DFT results

* C8H5ClN4 in P-1: r2SCAN+rVV10 formation enthalpy 0.05 eV atom⁻¹
* Y3IrC4 in C2/m: r2SCAN N(E_F) with SOC 0.24 per eV per atom, cohesive energy E_c including the spin-orbit interaction 6.57 eV atom⁻¹
* Mg24Pt16Zn9 in R3m: PBEsol magnetic moment 0.00 Bohr magnetons per atom
* NiPtF6 in R-3: r2SCAN+U shear modulus 31.5 GPa, modulus of elasticity 77.9 GPa, Poisson's coefficient ν 0.24, mass density 6.38 g/cm3, bulk modulus (K) 46.4 GPa, universal anisotropy factor A_U 2.5; vs experiment: density = 6.35 g/cm³ (LiSbF6 type, powder)
* Hf2TiVO8 in Pmm2, +1.6% uniaxial strain along [010], other dimensions held: r2SCAN average DOS within approximately ±0.4 eV of the Fermi level 0.130 states/eV per atom, spin polarisation near the Fermi level 99.48 %, maximum site-projected spin moment 1.040 Bohr magnetons, E(ε) − E(0) 3.111 meV atom⁻¹, axial stress under uniaxial loading (tensile positive) 5.346 GPa
* ZrSe2S in P21/m: r2SCAN+rVV10 in-plane electron effective mass 0.41 m0, electron DOS mass m_de 1.0 m0, effective density of states for electrons at room temperature 2.7e+19 cm^-3, energy separation to the next conduction band 0.20 eV, hole effective mass 0.52 m0, in-plane effective mass of holes 0.37 m0
* TaNbNi in Ima2: r2SCAN formation enthalpy -0.21 eV atom⁻¹
* Ni5CoBr12 in C2/m: HSE06 maximum magnitude of the atomic-sphere moment μ(Co) 2.67 Bohr magnetons, maximum magnitude of the atomic-sphere moment μ(Ni) 1.64 Bohr magnetons, maximum magnitude of the atomic-sphere moment μ(Br) 0.14 Bohr magnetons
* Na2(UO2)3(P2O7)2 in P-1: r2SCAN mean atomic volume 14.6 Å³/atom
* Sc2PdAg in P4/mmm, (102) surface, ending in Sc2PdAg over Sc2PdAg: r2SCAN shift of the outer Sc atoms toward the vacuum, relative to the slab midplane 0.02 Å, shift of the outer Pd atoms toward the vacuum, relative to the slab midplane -0.37 Å, shift of the outer Ag atoms toward the vacuum, relative to the slab midplane -0.04 Å
* BaAlGe in P-6m2: r2SCAN v_F (rms) 5.34 10⁵ m/s, plasma frequency along the a axis 3.85 eV, ω_p (E ∥ b) 3.85 eV, intraband plasma frequency for c-axis polarisation 2.47 eV
* 1L-α-In2Se3 (octahedral In down)/Pb(100): r2SCAN+rVV10 with HSE06 band edges (remark: this method failed a lab check: a barrier's change between two contacts, against spectra) Schottky barrier height for electrons -0.446 eV, Schottky barrier height for holes 1.984 eV
* LiNbSO6 in R3: PET-OMat-S (machine-learned potential) wavenumber of the lowest-lying optical phonon at the Brillouin zone centre (negative if imaginary) 163.9 cm-1, direction-averaged lattice contribution to the thermal conductivity at room temperature 4.208 W m-1 K-1, basal-plane (⊥ c) lattice thermal conductivity at room temperature 4.218 W m-1 K-1, lattice contribution to the c-axis thermal conductivity at room temperature 4.188 W m-1 K-1, lattice thermal conductivity (κ_xx + κ_yy + κ_zz)/3 at room temperature with one isotope per element 4.213 W m-1 K-1
* Ni2SbSe2 in P63/mmc: r2SCAN+rVV10 mean atomic volume 18.1 Å³/atom
* CsNH2SO3 in P21/c: r2SCAN shear modulus 9.0 GPa, modulus of elasticity 23.0 GPa, Poisson's coefficient ν 0.27, mass density 3.21 g/cm3, bulk modulus (K) 15.7 GPa, universal anisotropy factor A_U 0.60
* Mo2C in P-31m, (0001) surface, ending in half a plane of C over 3 Mo: r2SCAN shift of the outer C atoms toward the vacuum, relative to the slab midplane -0.22 Å
* Ca10V3O12(PO4)3F2 in P-6: r2SCAN electron DOS mass m_de 26 m0, effective density of states for electrons at room temperature 3.3e+21 cm^-3, energy separation to the next conduction band 0.00 eV, density-of-states mass m_d* for holes 19 m0, N_V (300 K) 2.1e+21 cm^-3, energy offset between the first and second valence bands 0.06 eV
* MoRh2Ir in Amm2: r2SCAN Mo–Ir nearest-neighbor distance 2.69 Å, Mo–Rh nearest-neighbor distance 2.69 Å, Rh–Ir nearest-neighbor distance 2.69 Å, first-neighbor distance r(Rh–Rh) 2.69 Å
* Nb6MnRh(110) in Pm-3, top layer 2 Nb, then 2 Nb and MnRh and, on the other side, top layer 2 Nb, then MnRh: r2SCAN avg. surface energy γ_s 2.73 J m-2, mean direction-averaged surface stress (tensile positive) 1.8 N/m
* NiCu3Al4 in P4/mmm: r2SCAN spectral extent of optical hyperbolicity 0.00 eV, average interband contribution to Im(ε) in the 800–2500 nm range 35
* CaSeO4 in Cmcm: r2SCAN CBM effective mass 0.61 m0
* Cs3B6H12Se4Br in P63mc, selenium monovacancy, 2b site at (1/3, 2/3, 0.28), chemical potentials set by the host's decomposition phases: r2SCAN with HSE06 band edges (remark: further charges may be stable) ΔE_f(q = +2) with the Fermi energy at the VBM 1.99 eV, ΔE_f(q = +1) with the Fermi energy at the VBM 1.33 eV, ΔE_f(q = 0) with the Fermi energy at the VBM 1.68 eV
* La2Pt3InSn4 in P-4m2: r2SCAN mean net atomic charge of La from Bader analysis 1.59 e, mean net atomic charge of Pt from Bader analysis -1.44 e, mean net atomic charge of In from Bader analysis 0.15 e, mean net atomic charge of Sn from Bader analysis 0.25 e
* BaCrF5 in P212121: r2SCAN+U shear modulus 26.1 GPa, modulus of elasticity 66.6 GPa, Poisson's coefficient ν 0.28, mass density 4.83 g/cm3, bulk modulus (K) 46.9 GPa, universal anisotropy factor A_U 0.86
* Mn7PdN2 in P4/mmm, C substituting for N, 1 in 8: PBEsol+DMFT maximum long-time d-shell magnetic moment in the paramagnetic phase 3.326 Bohr magnetons, max. d-shell μ_inst 3.534 Bohr magnetons
* MgNi2Si2(105) in I4/mmm, nonmagnetic calculation: r2SCAN work function 4.18 eV
* C15H20ClNO3 in P-1: r2SCAN+rVV10 formation enthalpy -0.23 eV atom⁻¹
* BaSrNiGa in R3m: r2SCAN+rVV10 mean atomic volume 33.4 Å³/atom
* KPrP4O12 in C2/c: r2SCAN shifted to the HSE06 gap n_∞ 1.60, clamped-ion dielectric permittivity ε(∞) 2.56, refractive index at 589 nm 1.61, double refraction at long wavelengths 0.028, birefringence Δn at 589 nm 0.029, constringence 77
* half-Heusler YPdSb in F-43m: HSE06 calculated minimum direct band gap 1.32 eV, calculated band gap in the presence of spin-orbit coupling 0.33 eV, calculated smallest direct gap including spin–orbit coupling (SOC) 1.12 eV
* Ti6PtSb2 in P-62m: r2SCAN bulk modulus B 134 GPa
* AgPd(BF4)F2 in P1: r2SCAN (remark: signs depend on the cell's orientation) piezoelectric matrix element e11 (stress-charge form) -0.03 C/m², piezoelectric matrix element e12 (stress-charge form) 0.01 C/m², piezoelectric matrix element e13 (stress-charge form) 0.18 C/m², piezoelectric matrix element e14 (stress-charge form) 0.08 C/m², piezoelectric matrix element e15 (stress-charge form) 0.06 C/m², piezoelectric matrix element e16 (stress-charge form) 0.00 C/m²